Simulation summary

FeCo5Ge3 (P63/mcm), (10-10) surface by r2SCAN meta-GGA (remark: on the first side of (10−10), next to Co) -> r2SCAN E_act for surface dissociation of CH4 (gas-phase initial state) 1.061 eV, energy of dissociatively adsorbed CH4 with adjacent fragments, using the r²SCAN functional 0.70 eV, DFT-r2SCAN transition-state energy for bond cleavage in CH4 1.06 eV